Within DD-RSH-CAM, a V_P center in BaP8 (P-1, #2) (site multiplicity 2, Wyckoff letter i, coordinates 0.1, 0.38, 0.67) (remark: further charges may be stable) is found to have a (+/0) thermodynamic transition level above the valence band edge of 0.57 eV, a (+/0) thermodynamic transition level below the conduction band edge of 0.89 eV, a (0/-) thermodynamic transition level above the valence band edge of 0.61 eV and a (0/-) thermodynamic transition level below the conduction band edge of 0.85 eV.